With r²SCAN, we obtain for ScGa2Al3 (space group C2/c) an energy above the convex hull of 71 meV per atom, a crystal binding energy relative to isolated atoms of 3.68 eV atom⁻¹, a density of states at the Fermi energy of 0.38 per eV per atom, an unenhanced Sommerfeld coefficient γ of 5.34 mJ/(mol K²) and a ρ_calc of 4.33 g/cm3.